First-principles data

At the r2SCAN+rVV10 level, monoclinic RbKSb2S4 (C2, No. 5) shows an energy above hull of 12 meV/atom, a cohesive energy of 3.31 eV/atom, a density of 3.41 g/cm³ and a formation energy with spin-orbit coupling of -0.853 eV/atom. According to r²SCAN, orthorhombic Ba3SrGe2O8 (Amm2, No. 38) has an energy of formation of -2.63 eV/atom. At the r²SCAN level, YFe2Si2 (I4/mmm) shows a bulk modulus of 130 GPa. According to r2SCAN+rVV10, La5GaSe4 (I4/m) has a bulk modulus of 68 GPa. At the r²SCAN level, orthorhombic Mg5AgGa2 (Pbam, No. 55) shows a reflectance (450 nm) of 80 %, a reflectance (550 nm) of 81 %, a reflectance (633 nm) of 81 % and a reflectance (650 nm) of 80 %. At the r2SCANh level, Be15PtSe16 (C2/m) shows a calculated band gap of 2.40 eV. At the r2SCAN+rVV10 level, Sn0.45Al0.28In0.27O1.725 glass (remark: a learned potential made the glass) shows a harmonic heat capacity (500 K) of 0.501 J/(g K) and a harmonic heat capacity (600 K) of 0.519 J/(g K). At the HSE level, a hafnium-on-aluminum substitution next to a magnesium-on-aluminum substitution in wurtzite aluminium nitride (P6_3mc, No. 186) shows a net spin moment (charge +1) of 1 μB, a net spin moment (charge 0) of 0 μB and a net spin moment (charge -1) of 1 μB. At the r²SCAN level, monoclinic Hf(AsO4)F (C2/m, No. 12) (temperature: 300 K) shows a lattice thermal conductivity of 4.8 W/(m K), an isotopically pure lattice thermal conductivity of 4.8 W/(m K), a lattice thermal conductivity in 100 nm grains of 3.6 W/(m K), a lattice thermal diffusivity of 2.0 mm²/s, an isochoric heat capacity of 2.39 MJ/(m³ K) and a heat capacity weighted anharmonic linewidth percent of frequency of 2.7. At the r2SCAN+rVV10 level, rhombohedral Rb3Bi3ZrS8 (R-3m, No. 166) shows a quadrupole coupling size (Bi) of 47.1 MHz, a highest NQR line (Bi) of 7.53 MHz, a field gradient Vzz (Zr) of 2.31 ×10²¹ V/m², a field gradient's asymmetry (Zr) of 0.00, a quadrupole coupling size (Zr) of 9.82 MHz and a highest NQR line (Zr) of 2.95 MHz. According to r2SCAN with spin–orbit coupling, monoclinic Be2Si2As3P (C2, No. 5) has a undoped Seebeck coefficient (900 K) of 9 μV/K. At the r²SCAN level, the (110) surface of Be2C (Fm-3m) (ending in half a plane of Be2C over Be2C) shows a tensile surface stress averaged over directions of 1.9 N/m. According to GGA-PBEsol, Li2SrI4 (C2/m) has a lowest optical phonon at the zone centre (negative if imaginary) of 25.12 cm⁻¹, a mean electronic relative permittivity of 3.447 and a long-wavelength refractive index (mean over directions) of 1.857. According to r²SCAN, the (103) surface of AgBS2 (I-42d) (ending in half a plane of S over Ag) has a mean surface energy of 0.32 J/m², an empty surface states below conduction bottom of 0.58 eV and a mean tensile surface stress averaged over directions of 0.5 N/m. According to TPSSh, rhombohedral LuInC3N6 (R3, No. 146) has an energy of mixing from Lu2C3N6 and In2C3N6 in the R32 structure of 0.208 meV/atom. According to r²SCAN, La5Ga (C2/m) has a mean Bader charge (La) of 0.31 e and a mean Bader charge (Ga) of -1.57 e. According to PET-OMAD-S (machine-learned potential), hexagonal Nb4Se3S (P-6m2, No. 187) has an elastic Debye temperature of 379.5 K. At the r2SCAN with spin–orbit coupling level, tetragonal MnAuAsO (P4/nmm, No. 129) shows an orbital moments (spins along c, Au) of 0.032 μB. At the r²SCAN level, cubic Fe13Si3 (Pm-3m, No. 221) shows a density of 7.42 g/cm³. At the r²SCAN level, tetragonal ScPt9In2 (P4/mmm, No. 123) shows a permittivity at 633 nm (ε1) of 3.8 and a permittivity at 633 nm (ε2) of 41. At the r²SCAN level, orthorhombic CuMnCrSe4 (Imma, No. 74) shows a bulk modulus of 76 GPa. At the r²SCAN level, tetragonal Sc3Ru2Ga (P4/mmm, No. 123) shows a colour CIELAB (L*) of 74, a colour CIELAB (a*) of 0.00, a colour CIELAB (b*) of 3 and a colour CIELAB (C*) of 3. At the r²SCAN level, orthorhombic RhPt2B (Pmmn, No. 59) shows a nearest neighbours (Rh–B) of 2.09 Å and a nearest neighbours (Pt–B) of 2.17 Å. At the r²SCAN level, tetragonal Cu2GaAlS4 (I-42m, No. 121) (remark: signs depend on the cell's orientation) shows a piezoelectric stress coefficient (e14) of -0.09 C/m² and a piezoelectric stress coefficient (e36) of -0.05 C/m². According to optPBE-vdW, a two-dimensional structure of orthorhombic OsOF3 (Cmcm, No. 63) (1 monolayer) (remark: doubtful: the average over energy may be far from the value at the Fermi level itself, and can even change the other way) has a density of states within about 0.2 eV of the Fermi level of 0.186 states/eV per atom. At the LDA level, Bi2Te3-type In2Te3 (R-3m) (-1.2% uniaxial strain along [0001]) shows a density of states within about 0.2 eV of the Fermi level of 0.315 states/eV per atom. According to HSE06 with spin–orbit coupling, the AlP0.3125As0.6875/AlAs interface, pseudomorphic on GaAs(001) has an electron barrier from the first layer into the second of 0.147 eV, a hole barrier from the first layer into the second of -0.105 eV, a calculated first layer's gap of 1.930 eV and a calculated second layer's gap of 1.971 eV. At the rigid-ion Morse (force field) level, tetragonal Li2BaTiO4 (I-42m, No. 121) (+1.5% [001] uniaxial strain, lateral dimensions fixed) shows an energy relative to the unstrained cell of 0.963 meV/atom and a uniaxial stress, positive in tension of 1.504 GPa. At the HSE level, monoclinic Ba7FeNb4V4O24 (C2, No. 5) shows a volume of 13.1 Å³/atom. According to LAK, cubic Ba2MoWO6 (Fm-3m, No. 225) has a density of states within about 0.4 eV of the Fermi level of 0.194 states/eV per atom, a spin polarisation near the Fermi level of -95.72 %, a largest spin moment on one atom of 2.147 μB and an energy of mixing from BaMoO3 and BaWO3 in the Pm-3m structure of -109.5 meV/atom. According to r²SCAN, electron self-trapping in tetragonal Sr3Sc2O6 (I4/mmm, No. 139) has a trapping energy of 0.25 eV, a level below conduction band of 1.09 eV and a distortion energy of 0.84 eV. At the GGA-PBEsol level, monoclinic Sr2TiZrO6 (C2/m, No. 12) shows an elastic Debye temperature of 499.5 K.